monoclinic wolframite scandium niobate; HSE06 hybrid DFT; lowest formation energy of an AB + BA antisite defect pair 0.93 eV
Ni3Cu in I4/mmm, No. 139; r2SCAN meta-GGA; lowest formation energy of an AB + BA antisite defect pair -0.02 eV
chalcopyrite BeSnAs2 in I-42d, No. 122; r2SCAN meta-GGA; lowest formation energy of an AB + BA antisite defect pair 0.96 eV